Calculations on C4H3BF2LiNO4 [Pnma] with r2SCAN with spin–orbit coupling yield a spin-splitting energy ΔE (VB) of 0.00 meV, a spin-splitting parameter α of the valence band of 0.00 eV Å, a conduction-band spin splitting of 0.00 meV and a k-linear conduction-band spin-splitting coefficient of 0.00 eV Å.
With r2SCAN with spin–orbit coupling, we obtain for RaLi3Sb2 [C2/m] a spin-splitting energy ΔE (VB) of 0.00 meV, a spin-splitting parameter α of the valence band of 0.00 eV Å, a conduction-band spin splitting of 0.00 meV and a k-linear conduction-band spin-splitting coefficient of 0.00 eV Å.
With r2SCAN with spin–orbit coupling, we obtain for ThGeI6 [P-31m] a spin-splitting energy ΔE (VB) of 0.00 meV, a spin-splitting parameter α of the valence band of 0.00 eV Å, a conduction-band spin splitting of 0.00 meV and a k-linear conduction-band spin-splitting coefficient of 0.00 eV Å.
With r2SCAN with spin–orbit coupling, we obtain for MgCu2SiSe4 [I-42m] a spin-splitting energy ΔE (VB) of 0.00 meV, a spin-splitting parameter α of the valence band of 0.06 eV Å and a conduction-band spin splitting of 0.00 meV.
Calculations on PtTl2Br4Cl2 [C2/m] with r2SCAN with spin–orbit coupling yield a spin-splitting energy ΔE (VB) of 0.00 meV, a spin-splitting parameter α of the valence band of 0.00 eV Å, a conduction-band spin splitting of 0.00 meV and a k-linear conduction-band spin-splitting coefficient of 0.00 eV Å.
Calculations on WCaBa2N4 [Fddd] with r2SCAN with spin–orbit coupling yield a spin-splitting energy ΔE (VB) of 0.00 meV, a spin-splitting parameter α of the valence band of 0.00 eV Å, a conduction-band spin splitting of 0.00 meV and a k-linear conduction-band spin-splitting coefficient of 0.00 eV Å.
Calculations on Fr5HF4 [I4/m] with r2SCAN with spin–orbit coupling yield a spin-splitting energy ΔE (VB) of 0.00 meV, a spin-splitting parameter α of the valence band of 0.00 eV Å, a conduction-band spin splitting of 0.00 meV and a k-linear conduction-band spin-splitting coefficient of 0.00 eV Å.
With r2SCAN with spin–orbit coupling, we obtain for V2KRbCs2O7 [C2/m] a spin-splitting energy ΔE (VB) of 0.00 meV, a spin-splitting parameter α of the valence band of 0.00 eV Å, a conduction-band spin splitting of 0.00 meV and a k-linear conduction-band spin-splitting coefficient of 0.00 eV Å.
With r2SCAN with spin–orbit coupling, we obtain for Mo3Se2S4 [P-6m2] a spin-splitting energy ΔE (VB) of 180 meV and a conduction-band spin splitting of 3 meV.
Calculations on InSc2K3O6 [C2/m] with r2SCAN with spin–orbit coupling yield a spin-splitting energy ΔE (VB) of 0.00 meV, a spin-splitting parameter α of the valence band of 0.00 eV Å, a conduction-band spin splitting of 0.00 meV and a k-linear conduction-band spin-splitting coefficient of 0.00 eV Å.
With r2SCAN with spin–orbit coupling, we obtain for HgAg2IBr3 [Cm] a spin-splitting energy ΔE (VB) of 28 meV, a conduction-band spin splitting of 9 meV and a k-linear conduction-band spin-splitting coefficient of 0.28 eV Å.
With r2SCAN with spin–orbit coupling, we obtain for C20H30Se [C2] a spin-splitting energy ΔE (VB) of 4 meV and a conduction-band spin splitting of 0.00 meV.
Calculations on beta-Pb3P2O8 with r2SCAN with spin–orbit coupling yield a spin-splitting energy ΔE (VB) of 0.00 meV, a spin-splitting parameter α of the valence band of 0.00 eV Å, a conduction-band spin splitting of 0.00 meV and a k-linear conduction-band spin-splitting coefficient of 0.00 eV Å.
Calculations on CH2ClHgN5 [P21/c] with r2SCAN with spin–orbit coupling yield a spin-splitting energy ΔE (VB) of 0.00 meV, a spin-splitting parameter α of the valence band of 0.00 eV Å, a conduction-band spin splitting of 0.00 meV and a k-linear conduction-band spin-splitting coefficient of 0.00 eV Å.
With r2SCAN with spin–orbit coupling, we obtain for MoYN3 [P21/m] a spin-splitting energy ΔE (VB) of 0.00 meV, a spin-splitting parameter α of the valence band of 0.00 eV Å, a conduction-band spin splitting of 0.00 meV and a k-linear conduction-band spin-splitting coefficient of 0.00 eV Å.
Calculations on C14H26N4O8S [P1] with r2SCAN with spin–orbit coupling yield a spin-splitting energy ΔE (VB) of 0.00 meV and a conduction-band spin splitting of 0.00 meV.
Calculations on MgAg5SbO6 [P-31c] with r2SCAN with spin–orbit coupling yield a spin-splitting energy ΔE (VB) of 0.00 meV, a spin-splitting parameter α of the valence band of 0.00 eV Å, a conduction-band spin splitting of 0.00 meV and a k-linear conduction-band spin-splitting coefficient of 0.00 eV Å.
Calculations on BiY2K3S6 [C2/m] with r2SCAN with spin–orbit coupling yield a spin-splitting energy ΔE (VB) of 0.00 meV, a spin-splitting parameter α of the valence band of 0.00 eV Å, a conduction-band spin splitting of 0.00 meV and a k-linear conduction-band spin-splitting coefficient of 0.00 eV Å.
Calculations on SrTeSe2 [Pm] with r2SCAN with spin–orbit coupling yield a spin-splitting energy ΔE (VB) of 48 meV and a conduction-band spin splitting of 120 meV.
Calculations on CdCa2BaCl8 [P2/m] with r2SCAN with spin–orbit coupling yield a spin-splitting energy ΔE (VB) of 0.00 meV, a spin-splitting parameter α of the valence band of 0.00 eV Å, a conduction-band spin splitting of 0.00 meV and a k-linear conduction-band spin-splitting coefficient of 0.00 eV Å.
With r2SCAN with spin–orbit coupling, we obtain for Sr2K3Cl7 [I4/mmm] a spin-splitting energy ΔE (VB) of 0.00 meV, a spin-splitting parameter α of the valence band of 0.00 eV Å, a conduction-band spin splitting of 0.00 meV and a k-linear conduction-band spin-splitting coefficient of 0.00 eV Å.
Calculations on Y6Pb8OF32 [R-3] with r2SCAN with spin–orbit coupling yield a spin-splitting energy ΔE (VB) of 0.00 meV, a spin-splitting parameter α of the valence band of 0.00 eV Å, a conduction-band spin splitting of 0.00 meV and a k-linear conduction-band spin-splitting coefficient of 0.00 eV Å.
Calculations on ZnO2 [Pa-3] with r2SCAN with spin–orbit coupling yield a spin-splitting energy ΔE (VB) of 0.00 meV, a spin-splitting parameter α of the valence band of 0.00 eV Å, a conduction-band spin splitting of 0.00 meV and a k-linear conduction-band spin-splitting coefficient of 0.00 eV Å.
With r2SCAN with spin–orbit coupling, we obtain for CuCsSeBr6 [C2] a spin-splitting energy ΔE (VB) of 22 meV and a conduction-band spin splitting of 120 meV.
With r2SCAN with spin–orbit coupling, we obtain for Ba3Na3Sb2As [P-62m] a spin-splitting energy ΔE (VB) of 0.00 meV and a conduction-band spin splitting of 0.00 meV.
Calculations on Sr2MgZn2Sn2(PO4)4 [P1] with r2SCAN with spin–orbit coupling yield a spin-splitting energy ΔE (VB) of 2 meV, a conduction-band spin splitting of 0.00 meV and a k-linear conduction-band spin-splitting coefficient of 0.06 eV Å.
With r2SCAN with spin–orbit coupling, we obtain for C12H10O2 [P-1] a spin-splitting energy ΔE (VB) of 0.00 meV, a spin-splitting parameter α of the valence band of 0.00 eV Å, a conduction-band spin splitting of 0.00 meV and a k-linear conduction-band spin-splitting coefficient of 0.00 eV Å.
Calculations on Ac2PbSrO6 [R3] with r2SCAN with spin–orbit coupling yield a spin-splitting energy ΔE (VB) of 12 meV, a spin-splitting parameter α of the valence band of 0.17 eV Å, a conduction-band spin splitting of 1 meV and a k-linear conduction-band spin-splitting coefficient of 0.09 eV Å.
Calculations on Li3Mg2TaO6 [C2/m] with r2SCAN with spin–orbit coupling yield a spin-splitting energy ΔE (VB) of 0.00 meV, a spin-splitting parameter α of the valence band of 0.00 eV Å, a conduction-band spin splitting of 0.00 meV and a k-linear conduction-band spin-splitting coefficient of 0.00 eV Å.
Calculations on YLa2K3O6 [C2/m] with r2SCAN with spin–orbit coupling yield a spin-splitting energy ΔE (VB) of 0.00 meV, a spin-splitting parameter α of the valence band of 0.00 eV Å, a conduction-band spin splitting of 0.00 meV and a k-linear conduction-band spin-splitting coefficient of 0.00 eV Å.
Calculations on CsAgZn2Cl6 [C2/c] with r2SCAN with spin–orbit coupling yield a spin-splitting energy ΔE (VB) of 0.00 meV, a spin-splitting parameter α of the valence band of 0.00 eV Å, a conduction-band spin splitting of 0.00 meV and a k-linear conduction-band spin-splitting coefficient of 0.00 eV Å.
With r2SCAN with spin–orbit coupling, we obtain for ThCsSe2F [P21/m] a spin-splitting energy ΔE (VB) of 0.00 meV, a spin-splitting parameter α of the valence band of 0.00 eV Å, a conduction-band spin splitting of 0.00 meV and a k-linear conduction-band spin-splitting coefficient of 0.00 eV Å.